Computed values

According to r²SCAN+rVV10, Zn₂PAt in I4̄2d, no. 122 has an electrons per atom (filled shells, Zn 3d) of 10, a band centre from the valence band top (filled shells, Zn 3d) of -6.66 eV, an electrons per atom (filled shells, P 3p) of 4.7, a band centre from the valence band top (filled shells, P 3p) of -2.20 eV, an electrons per atom (filled shells, At 6p) of 5.6 and a band centre from the valence band top (filled shells, At 6p) of -2.56 eV.
At the r2SCAN level, Nb5H4 in I4/m shows a field gradient Vzz (H) of -0.46 ×10²¹ V/m², a field gradient's asymmetry (H) of 0.08, a quadrupole coupling size (H) of 0.032 MHz and a highest NQR line (H) of 0.024 MHz.
At the r²SCAN with HSE06's shift level, a-In₂O₃-GeO₂ (molar ratio 73.9:26.1) (remark: a learned potential made the glass) shows a refractive index at 633 nm of 2.086.
At the r2SCAN level, Ti5Co3 in P4/mmm shows a formation energy of -0.3 eV per atom.
At the r²SCAN+rVV10 level, In₇Se₁₀ in R32, no. 155 shows an energy above hull of 10 meV/atom, a cohesive energy of 3.34 eV/atom and a density of 5.28 g/cm³.
According to HSE06, a F substitutional on O (F_O) in sillenite Bi₁₂GeO₂₀ (8c position, (x, y, z) = (0.3, 0.3, 0.3)) has a transition level above valence band (+1/-1) of 3.37 eV and a transition level below conduction band (+1/-1) of 0.25 eV.
According to LDA, a sheet of BSe (two monolayers stacked with a 180° twist, selenium above boron) has a binding energy of the two layers of 0.120 J/m².
At the r²SCAN+rVV10 level, C15H22O3 in P1 shows a shear modulus of 6.4 GPa, a Young's modulus of 16.2 GPa, a Poisson ratio of 0.28, a density of 1.27 g/cm³, a hydrostatic bulk modulus of 11.8 GPa and a universal anisotropy index of 1.2.
At the r²SCAN+U level, Fr₂KMn₂F₇ in I4/mmm, no. 139 shows a formation energy of -3.0 eV per atom.
At the r²SCAN+rVV10 level, the SrAl₄O₇(100) (C2/c)/Sr₃P₂O₈(0001) (R3̄m) interface shows a work of separation of 1.10 J/m², a shortest distance across of 2.37 Å and an interface dipole of 1.02 eV.
According to r2SCAN, Nb₆CrGa₂ in P6̄2m, no. 189 has a unscreened plasma energy of free electrons of 3.54 eV, a least unscreened plasma energy over polarisations of 2.37 eV, a lowest plasmon of 19.92 eV, a sunlight absorbed by an opaque piece of 39 %, a daylight through a 10 nm film of 19 % and a width of hyperbolic range of 0.00 eV.
According to r2SCAN, La2MgIr4As3 in P-4m2 has a resistivity times mean free path along worst axis of 25.6 ×10⁻¹⁶ Ω m².